Simulation summary

When SnBa$_{2}$O$_{2}$Te$_{2}$ [P2$_{1}$/m] is calculated with r2SCAN meta-GGA, the formation energy is -1.92 eV atom⁻¹.
When GaPt$_{4}$Mg$_{3}$ [I4/mmm] is calculated with r2SCAN meta-GGA, the first-neighbor distance r(Mg–Pt) is 2.68 Å and the first-neighbor distance r(Pt–Ga) is 2.68 Å.
We ran BEEF-vdW on SnGeSi$_{4}$N$_{8}$ [I$\bar{4}$] and found that its electron effective mass is 0.40 m_0.
We ran r2SCAN meta-GGA on BaSbP$_{2}$O$_{8}$ [P$\bar{3}$] and found that its first-neighbor distance r(P–O) is 1.51 Å, its first-neighbor distance r(Sb–O) is 2.12 Å and its first-neighbor distance r(Ba–O) is 2.92 Å.
We ran r2SCAN meta-GGA on Ba2Pd3Sn4Bi [P-4m2] and found that its unscreened intraband plasma energy is 3.54 eV, its lowest of the three principal unscreened plasma energies is 2.32 eV, its energy of the lowest-lying plasmon is 11.36 eV, its quasi-static Q$_{LSPR}$ (−ε$_{1}$/ε$_{2}$) at 633 nm is 0.26, its total solar absorptance of an opaque surface is 42 % and its visible light transmittance of a 10 nm film is 33 %.
We ran r2SCAN meta-GGA on MgRb$_{3}$H$_{5}$ [I4/mcm] and found that its rms vibrational amplitude of rubidium in the c direction at 298 K is 0.172 Å, its rms displacement of Rb perpendicular to c at 298 K is 0.168 Å, its rms vibrational amplitude of magnesium in the c direction at 298 K is 0.130 Å, its rms displacement of Mg perpendicular to c at 298 K is 0.153 Å, its rms vibrational amplitude of hydrogen in the c direction at 298 K is 0.239 Å and its rms displacement of H perpendicular to c at 298 K is 0.246 Å.
We ran r2SCAN+U+rVV10 on Co$_{2}$AgF$_{12}$ [P$\bar{1}$] and found that its depth of the other spin channel's band edge below the valence band maximum is 0.06 eV and its width of the fully spin-polarized energy window above the CBM is 0.17 eV.
We ran vdW-DF3-opt1 on AuSr$_{2}$Si [Amm2] and found that its theoretical electronic band gap is 0.00 eV.
We ran r2SCAN+rVV10 on MoWSe$_{3}$S [P$\bar{6}$m2] (at 600 K) and found that its 100 × F$_{cubic}$/F$_{harmonic}$ at classical thermal displacements is 17, its percentage contribution of four-phonon processes to the scattering of heat-carrying phonons is 5 and its tunnelling contribution as a percentage of thermal conductivity is 0.00.
We ran PBEsol+DMFT on NiPt$_{7}$ [Fm$\bar{3}$m] (-2% uniaxial strain along [111]) and found that its highest long-lived on-site d-electron moment in the paramagnetic (PM) phase is 0.764 μ_B and its max. d-shell μ$_{inst}$ is 1.055 μ_B.
We ran HSE06 hybrid DFT on EuSbO$_{4}$ [P2$_{1}$/c] and found that its theoretical electronic band gap is 3.54 eV.
When the (100) surface of Mn2FeB2 [P4/mbm] (ending in Fe over B) is calculated with r2SCAN meta-GGA, the workfunction is 4.01 eV.
When Hf$_\text{Sn}$ in CdI2-type stannic selenide (16.7% Hf) is calculated with HSE06+D3, the theoretical widest gap in the density of states around E$_{F}$ is 1.089 eV and the theoretical HOMO-LUMO energy gap ΔE$_{HL}$ is 1.089 eV. Experimentally, SnSe2 (P-3m1) has a band gap of 1.03 eV (n-type).
We ran r2SCAN meta-GGA on a (110)-oriented surface of Hf$_{4}$Rb$_{4}$Ge$_{3}$O$_{16}$ [Pba2] (remark: may be polar) and found that its E$_{surf}$ is 0.69 J/m^2.
When P$_\text{O}$ (site 6 of 6) in NbLaCa$_{2}$O$_{6}$ [Pc] (1 in 24) is calculated with DFT (PBEsol), the total magnetic moment per cell is 1 μ_B and the max. atomic spin moment m$_{s}$ is 0.410 μ_B.
We ran DFT (PBEsol) on HfCu$_{2}$STe$_{2}$ [C2/m] and found that its bulk modulus B$_{0}$ is 53 GPa.